| Crystal | Space group | Case | Functional | Remark | Result | expt. |
|---|---|---|---|---|---|---|
| Sc₂O₃ | No. 148 | - | AM05 | doubtful: it includes the strain energy of another functional's geometry | formation energy -3.46 eV/atom | Sc2O3 (C-type (bcc), Ia-3): formation enthalpy -1909 kJ/mol (298.15 K) |
| C6H12MnO14P2 | P-1 | - | r2SCAN+U+rVV10 | - | effective mass of electrons 3.70 m₀ | - |
| Pb₂AlNbO₆ | No. 225 | on the lattice of Ba2AlNbO6 | SevenNet-l3i5 (machine-learned potential) | - | GH 65.13 GPa; VRH Young's modulus 168.9 GPa; elastic tensor component C11 198.7 GPa; elastic tensor component C12 107.9 GPa; elastic tensor component C44 83.00 GPa; νH 0.296 | - |
| B2Al5As4P3 | R3m | - | PET-OMat-S (machine-learned potential) | - | formation energy -0.24 eV/atom | - |
| Y₅Si₃(0001)/AuSn(0001) interface | - | - | r2SCAN+rVV10 | - | d_min (film–substrate) 2.45 Å | - |
| CoAl₃ | No. 136 | (100) face, 12.4 Å film | r²SCAN | - | work function Φ 4.30 eV | - |
| LaNpF₆ | No. 44 | - | r²SCAN | - | calculated energy gap 2.08 eV | - |
| Y₃Ga₄Al₇ | No. 12 | - | r²SCAN | - | Re(ε) at 633 nm -4.6; absorptive part ε2 of the complex permittivity for 633 nm light 32 | - |